First-principles data

Task: estimate the r2SCAN+rVV10 result for C$_{22}$H$_{10}$Cl$_2$F$_2$O$_4$ (P2$_1$/c, no. 14).
Answer: electrons per atom (filled shells, Cl 3p) 5.1, band centre from the valence band top (filled shells, Cl 3p) -2.16 eV, electrons per atom (filled shells, F 2p) 5.3 and band centre from the valence band top (filled shells, F 2p) -5.18 eV

Task: estimate the r²SCAN result for La2Pd4SnP3 (P-4m2).
Answer: electrons per atom (filled shells, La 5d) 2.1, band centre from the Fermi level (filled shells, La 5d) -2.75 eV, electrons per atom (filled shells, La 4f) 0.2, band centre from the Fermi level (filled shells, La 4f) -2.07 eV, electrons per atom (filled shells, Pd 4d) 9.2 and band centre from the Fermi level (filled shells, Pd 4d) -3.57 eV

Task: estimate the r²SCAN result for Mg$_3$Sb (magnesium antimonide) (I4/mmm, no. 139).
Answer: electrons per atom (filled shells, Sb 5s) 1.9, band centre from the Fermi level (filled shells, Sb 5s) -9.74 eV, electrons per atom (filled shells, Sb 5p) 4.7 and band centre from the Fermi level (filled shells, Sb 5p) -3.28 eV

Q: What does r²SCAN give for Ba$_2$Pd$_6$GaSi (barium palladium gallium silicide) (C2/m, no. 12)?
A: The electrons per atom (filled shells, Ba 5p) is 6.0, the band centre from the Fermi level (filled shells, Ba 5p) is -13.53 eV, the electrons per atom (filled shells, Pd 4d) is 9.4, the band centre from the Fermi level (filled shells, Pd 4d) is -2.94 eV, the electrons per atom (filled shells, Ga 4s) is 1.3 and the band centre from the Fermi level (filled shells, Ga 4s) is -6.82 eV.

Q: What does r2SCAN+U give for KSn$_2$MoF$_8$ (potassium tin molybdenum fluoride) (P$\bar{1}$, no. 2)?
A: The electrons per atom (filled shells, Mo 4d) is 3.8, the band centre from the valence band top (filled shells, Mo 4d) is -2.65 eV, the electrons per atom (filled shells, F 2p) is 5.6 and the band centre from the valence band top (filled shells, F 2p) is -4.49 eV.

Q: What does r2SCAN+U give for MgMn2AsO4 (C2/c)?
A: The electrons per atom (filled shells, O 2p) is 5.2 and the band centre from the Fermi level (filled shells, O 2p) is -5.14 eV.

Q: What does r²SCAN give for Ag$_4$HgSi$_2$S$_7$ (Cc, no. 9)?
A: The electrons per atom (filled shells, Ag 4d) is 9.9, the band centre from the valence band top (filled shells, Ag 4d) is -3.05 eV, the electrons per atom (filled shells, Hg 5d) is 9.9, the band centre from the valence band top (filled shells, Hg 5d) is -6.90 eV, the electrons per atom (filled shells, Si 3p) is 2.2 and the electrons per atom (filled shells, S 3p) is 4.8.

Task: estimate the r2SCAN+rVV10 result for C$_{10}$H$_8$Cl$_2$HgN$_2$S$_2$ (C2/c, no. 15).
Answer: electrons per atom (filled shells, N 2p) 3.6, band centre from the valence band top (filled shells, N 2p) -3.96 eV, electrons per atom (filled shells, H 1s) 0.7, band centre from the valence band top (filled shells, H 1s) -5.71 eV, electrons per atom (filled shells, Hg 5d) 9.9 and band centre from the valence band top (filled shells, Hg 5d) -5.15 eV

Q: What does r2SCAN+U+rVV10 give for CsTl$_2$MnBr$_6$ (cesium thallium manganese bromide) (P2$_1$/c, no. 14)?
A: The electrons per atom (filled shells, Cs 5p) is 6.0, the band centre from the valence band top (filled shells, Cs 5p) is -7.38 eV, the electrons per atom (filled shells, Tl 6s) is 1.9, the band centre from the valence band top (filled shells, Tl 6s) is -3.60 eV, the electrons per atom (filled shells, Tl 6p) is 0.9 and the electrons per atom (filled shells, Mn 3d) is 5.1.

Task: estimate the r²SCAN result for Sc2Fe2In (C2/m).
Answer: electrons per atom (filled shells, Sc 3d) 2.0, band centre from the Fermi level (filled shells, Sc 3d) -1.66 eV, electrons per atom (filled shells, Fe 3d) 6.7, band centre from the Fermi level (filled shells, Fe 3d) -2.36 eV, electrons per atom (filled shells, In 5s) 1.2 and band centre from the Fermi level (filled shells, In 5s) -6.21 eV

Q: What does r²SCAN give for NiSnTe (nickel tin telluride) (Pca2$_1$, no. 29)?
A: The electrons per atom (filled shells, Ni 3d) is 8.9, the band centre from the Fermi level (filled shells, Ni 3d) is -1.98 eV, the electrons per atom (filled shells, Sn 5s) is 1.6, the band centre from the Fermi level (filled shells, Sn 5s) is -6.92 eV, the electrons per atom (filled shells, Sn 5p) is 2.5 and the band centre from the Fermi level (filled shells, Sn 5p) is -3.10 eV.

Q: What does r²SCAN give for Ni3GeAs (Pmmn)?
A: The electrons per atom (filled shells, Ni 3d) is 8.9, the band centre from the Fermi level (filled shells, Ni 3d) is -2.25 eV, the electrons per atom (filled shells, Ge 4s) is 1.5, the band centre from the Fermi level (filled shells, Ge 4s) is -9.82 eV, the electrons per atom (filled shells, Ge 4p) is 3.0 and the band centre from the Fermi level (filled shells, Ge 4p) is -4.62 eV.

Task: estimate the r²SCAN result for TiCoZn2 (P21/m).
Answer: electrons per atom (filled shells, Ti 3d) 3.2, band centre from the Fermi level (filled shells, Ti 3d) -1.78 eV, electrons per atom (filled shells, Co 3d) 7.9, band centre from the Fermi level (filled shells, Co 3d) -2.27 eV, electrons per atom (filled shells, Zn 3d) 9.9 and band centre from the Fermi level (filled shells, Zn 3d) -7.48 eV

Q: What does r2SCAN+rVV10 give for Pb$_2$GeS$_4$ (P2$_1$/c, no. 14)?
A: The electrons per atom (filled shells, S 3p) is 4.6 and the band centre from the valence band top (filled shells, S 3p) is -2.09 eV.

Q: What does r²SCAN give for strontium germanate (SrGeO$_3$) (P$\bar{1}$, no. 2)?
A: The electrons per atom (filled shells, Ge 4s) is 0.5, the band centre from the valence band top (filled shells, Ge 4s) is -6.61 eV, the electrons per atom (filled shells, Ge 4p) is 1.0, the band centre from the valence band top (filled shells, Ge 4p) is -3.48 eV, the electrons per atom (filled shells, O 2p) is 5.1 and the band centre from the valence band top (filled shells, O 2p) is -1.71 eV.

Q: What does r²SCAN give for Ba$_2$IF$_3$ (P$\bar{3}$m1, no. 164)?
A: The electrons per atom (filled shells, Ba 5p) is 5.9, the band centre from the valence band top (filled shells, Ba 5p) is -10.77 eV, the electrons per atom (filled shells, I 5p) is 5.7, the band centre from the valence band top (filled shells, I 5p) is -0.86 eV, the electrons per atom (filled shells, F 2p) is 5.8 and the band centre from the valence band top (filled shells, F 2p) is -2.90 eV.